Calculated properties

Calculations on Sc2Pd3Zn2 (C2/m) with DFT (r2SCAN) yield an electrons per atom (filled shells, Sc 3d) of 1.8, a band centre from the Fermi level (filled shells, Sc 3d) of -2.44 eV, an electrons per atom (filled shells, Pd 4d) of 9.4, a band centre from the Fermi level (filled shells, Pd 4d) of -3.54 eV, an electrons per atom (filled shells, Zn 3d) of 10 and a band centre from the Fermi level (filled shells, Zn 3d) of -7.42 eV.
Calculations on triclinic K2AuHF6 (P-1, #2) with DFT (r2SCAN) yield a mean Bader charge (K) of 0.91 e, a mean Bader charge (Au) of 1.54 e, a mean Bader charge (H) of 0.73 e and a mean Bader charge (F) of -0.68 e.
With r2SCAN+rVV10, we obtain for Pt2Si(101) on top of ThTe(110) a work of separation of 2.57 J/m², a shortest distance across of 2.65 Å and a contact potential of 2.40 eV.
With DFT (r2SCAN), we obtain for tetragonal Rh4TiLa2Sb3 (P-4m2, #115) an electrons per atom (filled shells, Rh 4d) of 8.4, a band centre from the Fermi level (filled shells, Rh 4d) of -2.74 eV, an electrons per atom (filled shells, Sb 5s) of 1.5, a band centre from the Fermi level (filled shells, Sb 5s) of -10.31 eV, an electrons per atom (filled shells, Sb 5p) of 3.4 and a band centre from the Fermi level (filled shells, Sb 5p) of -3.82 eV.
With DFT (r2SCAN), we obtain for tetragonal Al4AuNi5 (P4/mmm, #123) a bulk modulus of 179 GPa.
Calculations on tetragonal Ag3LaBa2O6 (P4/mmm, #123) with DFT (r2SCAN) yield a states at the Fermi level per eV per atom of its element (Ag 4d) of 0.19, a states at the Fermi level per eV per atom of its element (Ba 5d) of 0.002, a states at the Fermi level per eV per atom of its element (La 5d) of 0.016, a states at the Fermi level per eV per atom of its element (La 4f) of 0.007 and a states at the Fermi level per eV per atom of its element (O 2p) of 0.11.
Calculations on hole carriers in hexagonal CuBaP (P63/mmc, #194) with r2SCAN+SOC (remark: The undoped crystal's own electrons and holes change the coefficient by 10 μV/K or more up to 10²⁰ per cm³ at 300 K, up to 10²¹ at 600 K and up to 10²¹ at 900 K, and the second set's often at heavier doping and lower temperature too. Those values, of which some even have their sign reversed, hang on the overlap, and on giving electrons and holes the same relaxation time. r2SCAN can close a real gap. HSE06 gives these bands no gap) yield a highest power factor over relaxation time (300 K) of 2.2 ×10¹⁰ W/(m K² s), a highest power factor over relaxation time (600 K) of 8.2 ×10¹⁰ W/(m K² s) and a highest power factor over relaxation time (900 K) of 15 ×10¹⁰ W/(m K² s).
Calculations on orthorhombic SnCa2Se4 (Cmmm, #65) with evGW@r2SCAN yield a calculated band gap of 1.88 eV.